First-principles data

With r2SCAN with HSE06 band edges, we obtain for a barium vacancy defect (VBa) in BaPdP2O8 (space group C2/m) (host decomposition products as atomic reservoirs) a defect formation enthalpy with the Fermi energy at midgap of 2.22 eV. Calculations on Sc5FrS8 (space group C2/m) with hybrid DFT (HSE06) yield a computed band gap of 2.5 eV. With r2SCAN+rVV10, we obtain for IrBa3 (space group Cmmm) an occupation n_5p per Ba atom of 6.0, a Ba 5p-band center vs. EF (occupied states) of -13.98 eV, an occupation n_5d per Ir atom of 8.9 and an Ir 5d-band center vs. EF (occupied states) of -1.75 eV. Calculations on Pt3Pu2 (space group Fdd2) with DFT (r2SCAN) yield a computed band gap of 0.0 eV. With r2SCAN with HSE06 band edges, we obtain for S on Cl's site in Na6CdCl8 (space group Fm-3m) (site 24e at 0.24 0 0) a PL FWHM (300 K, electron capture, initial charge 0) of 0.59 eV. Calculations on Mg3CdTe4 (space group P-43m) with DFT (r2SCAN) yield a mean static relative permittivity εs of 7.9, an average polar optical phonon energy ħω_po of 29 meV and an average phonon energy ⟨ħω⟩ of 18 meV. Calculations on PdNiMn6N2 (space group P4/mmm) with DFT (r2SCAN) yield a shortest Mn–N distance of 1.93 Å, a shortest Mn–Ni distance of 2.72 Å and a shortest Mn–Pd distance of 2.79 Å. Calculations on VInF6 (space group R-3) with r2SCAN+U yield a hole effective density of states (Nv) at room temperature of 2e+21 cm^-3 and a ΔE to next VB (same spin) of 0.00 eV.